DFT results

[r2SCAN+U] Fe₂₁Ti₉O₄₀ (space group P1, #1): cell volume = 776.3 Å³, number of atoms in the cell = 70
[optPBE-vdW] NbHfSTe₃ (space group P3m1, #156): cell volume = 166.3 Å³, number of formula units Z = 1
[r²SCAN] Cu₃CdPd₁₂S₇ (space group R3m, #160): cell volume (hexagonal axes) = 1082 Å³, number of formula units Z = 3
[GGA-PBEsol] GaAlP₂ (space group P3m1, #156): cell volume = 81.15 Å³, number of formula units Z = 1
[GGA-PBE] RuCu₂Al₆ (space group Cmcm, #63): cell volume = 598.9 Å³, number of formula units Z = 4, volume per atom = 16.64 Å³
[PET-OMAD-S+D3(BJ) (machine-learned potential)] WMoS₂Se₂ (space group P6̄m2, #187): cell volume = 105.4 Å³, number of atoms in the cell = 6, volume per atom = 17.56 Å³
[PBE+D3(BJ)] ReSSe (space group R3m, #160): cell volume (hexagonal axes) = 161.1 Å³, number of formula units Z = 3, volume per atom = 17.90 Å³
[r2SCAN+rVV10] LaAgSb2O5 (space group Pca21): cell volume = 523.4 Å³, number of formula units Z = 4
[GGA-PBE] Pa3Ta (space group Pm-3m): cell volume = 95.92 Å³, number of atoms in the cell = 4
[r²SCAN] LiMnTe₂ (space group P312, #149): cell volume = 283.9 Å³, number of atoms in the cell = 12, volume per atom = 23.66 Å³
[r²SCAN] potassium tetrachloroplatinate (space group P4/mmm, #123): cell volume (Z = 1) = 204.2 Å³
[AM05] PdAgZn2 (space group Fm-3m): cell volume = 228.2 Å³, number of atoms in the cell = 16, volume per atom = 14.26 Å³
[r2SCAN+rVV10] KGeNO (space group Pca2₁, #29): cell volume (Z = 4) = 239.6 Å³
[TM] MgLa₃N (space group Pm3̄m, #221): cell volume = 136.0 Å³, number of atoms in the cell = 5
[r²SCAN] La2CuZnAl6 (space group P4mm): cell volume (10 atoms) = 199.2 Å³
[r²SCAN] Sr3CaAg (space group Cm): cell volume = 873.8 Å³, number of formula units Z = 4, volume per atom = 43.69 Å³
[PET-OMat-S+D3(BJ) (machine-learned potential)] Sc₂BiSbTe₆ (space group Cm, #8): cell volume = 605.2 Å³, number of atoms in the cell = 20
[rVV10] dolomite (CaMgC₂O₆): cell volume (hexagonal axes, 30 atoms) = 324.5 Å³, volume per atom = 10.82 Å³
[MACE-MPA-0 (machine-learned potential)] LuAgSi (space group P-62m): cell volume = 172.6 Å³, number of atoms in the cell = 9
[AM05] HfSi₆C₄Ge₃ (space group R3m, #160): cell volume (hexagonal axes) = 606.7 Å³, number of formula units Z = 3, volume per atom = 14.44 Å³
[DFT-LDA] NiIn (space group P6₃/mmc, #194): cell volume (4 atoms) = 66.24 Å³, volume per atom = 16.56 Å³
[r²SCAN] Tb₂FeCo₂ (space group Immm, #71): cell volume (10 atoms) = 179.7 Å³
[DFT-LDA] TaPdCu (space group P6̄m2, #187): cell volume = 42.14 Å³, number of atoms in the cell = 3, volume per atom = 14.05 Å³
[r²SCAN] B₂₃C₁₈N₂₃ (space group Cm, #8): cell volume = 1197 Å³, number of formula units Z = 2, volume per atom = 9.350 Å³